Computed values

r2SCAN+U+rVV10 run on MnHCO3 [P21/c] finished: electron effective mass = 6.70 electron masses
r2SCAN + SOC run on Cu2ZnSiSe2S2 [C2], free holes finished: highest power factor over relaxation time (300 K) = 18 ×10¹⁰ W/(m K² s), highest power factor over relaxation time (600 K) = 47 ×10¹⁰ W/(m K² s), highest power factor over relaxation time (900 K) = 66 ×10¹⁰ W/(m K² s)
DFT-r2SCAN run on LaPd2Si3 [I4/mmm] finished: plasma frequency = 4.19 eV, rms Fermi velocity = 5.16 ×10⁵ m/s, resistivity times mean free path = 15.2 ×10⁻¹⁶ Ω m², lowest plasma frequency = 2.59 eV, highest plasma frequency = 4.80 eV, resistivity times mean free path along best axis = 11.8 ×10⁻¹⁶ Ω m²
r2SCAN+rVV10 run on C22H8I2O2 [P21/c] finished: nearest neighbours (C–H) = 1.08 Å, nearest neighbours (C–O) = 1.23 Å, nearest neighbours (C–C) = 1.37 Å, nearest neighbours (C–I) = 2.10 Å
PBEsol+DMFT run on L12 Fe3Ge finished: largest lasting moment of a d shell in the paramagnet = 1.500 μB, largest instantaneous moment of a d shell = 2.175 μB
DFT-r2SCAN run on Rh2ZrGa [I4/mmm] finished: interband ε2 (3 eV) = 19, interband ε2 (5 eV) = 14
DFT-r2SCAN run on Ca5Bi3O12 [P-62m] (remark: metallic, and in good metals electrons carry most of the heat) finished: bulk over shear modulus = 1.83, longitudinal sound speed = 5.48 km/s, transverse sound speed = 3.08 km/s, mean sound speed = 3.43 km/s, Debye temperature = 425 K, minimum lattice thermal conductivity = 1.1 W/(m K)
PBEsol+DMFT run on MnGeSe3 [Cmcm] finished: largest lasting moment of a d shell in the paramagnet = 4.100 μB, largest instantaneous moment of a d shell = 4.227 μB